DFT results

Q: What does AM05 give for AgAl5S8 (F-43m, #216)?
A: The cell volume (56 atoms) is 1041 Å³.

Task: estimate the DFT-r2SCAN result for BeSiB2N4 (Pc, #7).
Answer: cell volume (16 atoms) 112.5 Å³ and volume per atom 7.030 Å³

Task: estimate the DFT-HSE06 result for KMoO3F (P-6m2, #187).
Answer: cell volume 145.7 Å³, number of formula units Z 1 and volume per atom 24.29 Å³

Q: What does DFT-r2SCAN give for Ga2Al5N4Bi3 (R3m, #160)?
A: The cell volume (hexagonal axes, Z = 3) is 749.0 Å³.

Q: What does DFT-PBEsol give for MgCd5 (P-62m, #189)?
A: The cell volume is 123.9 Å³ and the number of atoms in the cell is 6.

Task: estimate the rev-vdW-DF2 result for B1 indium nitride.
Answer: cell volume (Z = 4) 104.7 Å³

Q: What does optB88-vdW give for In2GaAl2N5 (I-4m2, #119)?
A: The cell volume is 260.2 Å³, the number of formula units Z is 2 and the volume per atom is 13.01 Å³.

Q: What does DFT-r2SCAN give for Ga3AlO6 (R-3, #148)?
A: The cell volume (hexagonal axes, 60 atoms) is 561.0 Å³.